DFT results

In the lab, unstrained GeTe (R3m) shows a thermal conductivity of 2.04 W/(m K) (lattice part). We ran GGA-PBEsol on alpha-germanium monotelluride in R3m, No. 160 (-0.5% biaxial strain in the (0001) plane) and found that its lowest zone-center optical phonon frequency (negative if imaginary) is 81.60 cm-1 and its lattice thermal conductivity κ<sub>L</sub> along c at 300 K is 3.752 W m-1 K-1.